First-principles data

r²SCAN with HSE06 band edges run on orthorhombic ordered Mg0.75Zn0.25O (Pmmm), Zn interstitial (Zn_i) (remark: further charges may be stable) finished: zero-phonon line for hole capture in charge state +1 = 4.01 eV, structural relaxation energy after a defect of charge +1 captures a hole = 1.18 eV, avg. phonon energy (h⁺ capture at q = +1) = 67 meV, lower bound on the Huang–Rhys factor S for hole capture in charge state +1 = 17.7, classical energy barrier for hole capture by multiphonon emission at charge +1 = 1.69 eV, emission peak energy for radiative hole capture in charge state +1 = 2.83 eV
DFT-r2SCAN run on monoclinic CaCoZn11 (C2/m) finished: calcium 3d density of states at the Fermi energy per eV per calcium atom = 0.63, cobalt 3d density of states at the Fermi energy per eV per cobalt atom = 1.06, zinc 3d density of states at the Fermi energy per eV per zinc atom = 0.008
DFT-r2SCAN run on Zr2CoZn3 (R-3m) finished: dNN(Zn–Zn) = 2.56 angstrom, NN Co–Zn separation = 2.58 angstrom, NN Zr–Co separation = 3.00 angstrom
r²SCAN+U run on trigonal CoPtIrO6 (P-31c) finished: plasma energy = 0.68 eV, rms band velocity at the Fermi level = 1.30 ×10⁵ m/s, resistivity–mean free path product (ρλ) = 146 ×10⁻¹⁶ Ω m², minimum plasma energy ħω_p = 0.54 eV, ħω_p (max) = 0.75 eV, best-axis ρλ = 126 ×10⁻¹⁶ Ω m²
DFT-HSE06 run on orthorhombic Sc3P2Se (Immm) finished: minimum optical phonon frequency ω_min at the Γ point (imaginary modes negative) = 128.8 cm⁻¹
r²SCAN+rVV10 run on ZnSnSe2 (Pnma) finished: calculated Eg^dir = 2.00 eV
DFT-r2SCAN run on Sr6Bi3IBr2 (C2/m), +3% biaxial strain in the (001) plane finished: calculated smallest valence-to-conduction band gap at the same k-point = 1.210 eV
r²SCAN+U run on monoclinic Na6NiO4 (Cc) finished: number of electrons in occupied 3d states per Ni atom = 8.2, DOS-weighted average of E − E_VBM over occupied Ni 3d states = -3.37 eV, number of electrons in occupied 2p states per O atom = 5.4, DOS-weighted average of E − E_VBM over occupied O 2p states = -2.02 eV
r²SCAN+U run on Cu2MoO4 (Fddd) finished: calculated Eg^dir = 1.77 eV
r²SCAN with hybrid band edges run on a-ZrO1.22N0.52/SiGe heterojunction (remark: a learned potential made the glass; this method failed its lab check) finished: conduction band offset (ZrO1.22N0.52 relative to SiGe) = 1.036 eV, valence band offset (barrier for holes) = 2.025 eV
DFT-HSE06 run on cubic Nd3Sb5O12 (I-43m) (remark: 4f levels left out) finished: calculated Eg^dir = 4.28 eV, calculated band-gap energy (incl. SOC) = 4.26 eV, calculated minimum vertical band gap in the presence of SOC = 4.26 eV
DFT-PBEsol run on orthorhombic Hf3Fe2Si3 (Cmcm), (041) surface, no spin finished: E_surf = 2.3 J/m^2
DFT-r2SCAN run on MoPd9Ag2 (P4/mmm) finished: lightness (L*) = 85, CIE 1976 a* coordinate = 0.00, CIE b* = 1, CIE 1976 a,b chroma = 1
DFT-r2SCAN run on RuB2 (Pmmn) finished: % change in a per 1% change in cell volume = 0.43, Δb/b (%) per 1% ΔV/V = 0.31, percent expansion of the c axis for 1% volume expansion = 0.26
r²SCAN+rVV10 run on rhombohedral Ba4Pt2Br (R-3m) finished: reflectivity for light of wavelength 450 nm = 15 %, reflectivity for light of wavelength 550 nm = 14 %, reflectivity for light of wavelength 633 nm = 32 %, reflectivity for light of wavelength 650 nm = 37 %
r²SCAN+U shifted to the HSE06 gap run on NiWO4 (C2/m) finished: E_onset (direct absorption, α = 1/μm) = 4.90 eV, calculated absorption edge offset above Eg = 0.18 eV, E_onset (direct absorption, α = 10/μm) = 5.11 eV, α at 589 nm (direct transitions only) = 0.00 per μm, theoretical maximum power conversion efficiency of a 0.5 μm thick solar cell from direct absorption = 0.0 %
PBE0 run on β-silicon nitride, P-C pair (P_Si–C_N) finished: trap level Et − Ev (+1/+2) = 0.73 eV, trap level Et − Ev (0/+1) = 1.40 eV, trap level Et − Ev (−2/0) = 5.20 eV
DFT-r2SCAN run on hexagonal SrCa2Lu6O12 (P-6) finished: shear modulus = 75 GPa, Young's modulus = 190 GPa
r²SCAN with HSE06 band edges run on CuZn2AlSe4 (I-42m), Se vacancy, in the growth that favours it most finished: charge-state +2 formation energy (EF at the VB maximum) = 1.34 eV, charge-state +1 formation energy (EF at the VB maximum) = 2.90 eV, charge-state 0 formation energy (EF at the VB maximum) = 2.87 eV, charge-state -1 formation energy (EF at the VB maximum) = 4.63 eV, charge-state -2 formation energy (EF at the VB maximum) = 6.81 eV
r²SCAN+rVV10 run on triclinic C12H11Cl2HgNOS (P-1) finished: number of electrons in occupied 2p states per C atom = 2.8, DOS-weighted average of E − E_VBM over occupied C 2p states = -4.83 eV, number of electrons in occupied 2p states per O atom = 4.6, DOS-weighted average of E − E_VBM over occupied O 2p states = -2.75 eV, number of electrons in occupied 3p states per S atom = 3.8, DOS-weighted average of E − E_VBM over occupied S 3p states = -3.08 eV
r²SCAN+U run on inverse spinel NiFe2O4 (Imma) finished: NN Fe–O separation = 1.88 angstrom, NN Ni–O separation = 2.06 angstrom
DFT-r2SCAN run on monoclinic Mg2CdO3 (Cc), at 600 K finished: κ_lat = 7.3 W/m-K, monoisotopic lattice thermal conductivity = 7.4 W/m-K, κ_lat (grain size 100 nm) = 4.8 W/m-K, lattice thermal diffusivity (D_lat) = 2.5 mm²/s, isochoric heat capacity per unit volume = 2.93 MJ/(m³ K), anharmonic linewidth/frequency (heat-capacity-weighted, %) = 1.9
rVV10 run on triclinic C20H16Br4FeS8Se8 (P-1), +0.5% uniaxial strain along [010] finished: distance from hydrogen to the furthest atom in its first coordination sphere = 1.100 angstrom
OFR2 run on rhombohedral ordered Sn0.5Si0.5O2 (R3m) (remark: doubtful: the cells may differ in a second way, such as a distortion that only some of them made, so their differences needn't come from the stated change) finished: V/N = 17 Å³ per atom